Simulation summary

La₄Ga₂Al in R3̄m by r2SCAN+SOC => unit-cell volume (hexagonal axes, Z = 3) 621.9 Å³
filled skutterudite SrPt₄Ge₁₂ by r2SCAN => volume of the conventional unit cell (Z = 2) 654.5 Å³
Hg4Se3S in Cc by PET-MAD-S 1.6+D3(BJ) (machine-learned potential) => conventional cell volume 854.6 Å³, number of formula units Z 4, volume per atom 26.71 Å³
InGa₂As₃ in I4̄m2 by PBE+D3(BJ) => unit cell volume (12 atoms) 298.2 Å³, volume per atom 24.85 Å³
Sc2BiSe in Pmmn by r2SCAN => cell volume V 189.6 Å³, number of atoms in the cell 8
Zr₂VN₂ in C2/m by MACE-MPA-0 (machine-learned potential) => unit cell volume (Z = 4) 261.5 Å³
Pt₂AgCu₃ in Pm by EAM (force field) => volume of the unit cell 81.14 Å³, number of formula units Z 1, volume per atom 13.52 Å³
HfZr₂TiSi₄ in Pmm2 by LDA => conventional cell volume 131.7 Å³, number of formula units Z 1
TiMoS₂Se₂ in P3m1 by HSE06+D3(BJ) => cell volume (6 atoms) 110.7 Å³
Cs₂KCo₃Se₆ in C2/m by PET-OMat-S (machine-learned potential) => unit-cell volume 565.4 Å³, number of atoms in the cell 24
FeGa₂Sn in P1̄ by r2SCAN => cell volume V 1603 Å³, number of atoms in the cell 80
Cs₂HfSeS₂ in Cmcm by r2SCAN+rVV10 => cell volume (Z = 4) 806.6 Å³
Rb₂GaF₅ in P4/mmm by PBEsol+D3(BJ) => unit-cell volume (8 atoms) 144.0 Å³
InGaSe₂ in C2/c by PBEsol (remark: doubtful: this method may have relaxed the cell to another structure than the given one) => unit cell volume 393.9 Å³, number of formula units Z 4, volume per atom 24.62 Å³
L12 YAl₃ by PBEsol => volume of the conventional unit cell (4 atoms) 75.26 Å³
HfTiN in Cmmm by r2SCAN => unit cell volume (12 atoms) 165.7 Å³